With PBEsol, we obtain for ordered Hg0.5Cd0.5S0.5Te0.5 in P3m1, no. 156 a cell volume V (4 atoms) of 118.8 Å³ and a volume per atom of 29.69 Å³.
With PET-MAD-S 1.6 (machine-learned potential), we obtain for Cd5ZnSe3Te3 in Pm, no. 6 a cell volume V of 370.2 Å³ and a number of formula units Z of 1.
With r2SCAN, we obtain for UK4O5 in P-1, no. 2 a cell volume V of 359.0 Å³ and a number of atoms in the cell of 20.
Calculations on PbMg2SbBr3 in P4/mmm, no. 123 with PBE yield a cell volume V (Z = 1) of 218.8 Å³.
Calculations on Hg4SSeTe2 in P-42m, no. 111 with PET-MAD-S 1.6 (machine-learned potential) yield a cell volume V of 252.7 Å³, a number of formula units Z of 1 and a volume per atom of 31.59 Å³.
With r2SCAN, we obtain for KTe2O6 in R-3m, no. 166 a cell volume V (hexagonal axes, Z = 6) of 828.4 Å³.
Calculations on Al3LuLa2O9 in P-3m1, no. 164 with r2SCAN yield a cell volume V of 157.6 Å³ and a number of formula units Z of 1.
With LDA, we obtain for β-InSe a cell volume V of 222.3 Å³ and a number of formula units Z of 4.
With r2SCAN+rVV10, we obtain for CsYZn2Cl8 in R-3 a cell volume V (hexagonal axes) of 970.2 Å³ and a number of atoms in the cell of 36.
Calculations on TiSi4C5 in Imm2, no. 44 with MACE-MPA-0 (machine-learned potential) yield a cell volume V of 222.4 Å³ and a number of atoms in the cell of 20.
With r2SCAN+U+rVV10, we obtain for MoFeCl6 in P2, no. 3 a cell volume V (16 atoms) of 356.0 Å³.
With r2SCAN, we obtain for SrLi2Br4 in C2/m, no. 12 a cell volume V of 434.6 Å³ and a number of atoms in the cell of 14.
With r2SCAN, we obtain for TmP in Fm-3m a cell volume V of 173.3 Å³ and a number of formula units Z of 4.
With r2SCAN+U, we obtain for PuSbO5 in C2/c a cell volume V (Z = 4) of 387.8 Å³.
With r2SCANh, we obtain for Ta3NiS6 in P6_3/mcm, no. 193 a cell volume V (20 atoms) of 347.4 Å³.
With vdW-DF-cx, we obtain for PtSi2 in Fm-3m, no. 225 a cell volume V (12 atoms) of 196.2 Å³.